Compound, Space group, Case, Functional, Result
Sr2AuAs, Fm-3m, electrons, HSE06 with spin–orbit coupling, "S (300 K, doping 1e+18 cm⁻³) -504 μV K⁻¹; S (300 K, doping 1e+19 cm⁻³) -308 μV K⁻¹; S (300 K, doping 1e+20 cm⁻³) -136 μV K⁻¹; S (300 K, doping 1e+21 cm⁻³) -46 μV K⁻¹"
ScHO, P21/c, -, r²SCAN+rVV10, B_0 112 GPa
Ca2Mn2Si4O11(OH)4·2H2O, No. 5, -, r²SCAN+U shifted to the HSE06 gap, photon energy at which the direct absorption coefficient reaches 1 μm⁻¹ 3.78 eV; calculated absorption onset energy minus bandgap 0.60 eV; photon energy at which the direct absorption coefficient reaches 10 μm⁻¹ 4.62 eV; direct absorption coefficient at 589 nm 0.00 per μm; photovoltaic efficiency limit of a 0.5 μm film from direct optical transitions 0.8 %
langasite-type Ge2La3O14SbZn3, -, -, r²SCAN with spin–orbit coupling, VB spin splitting 0.00 meV; CB spin splitting 0.00 meV